crystal; symmetry; method; unit cell volume [Å³]; number of formula units Z; volume per atom [Å³]
MgZnF4; Cmmm; LDA; 128.9; 2; 10.74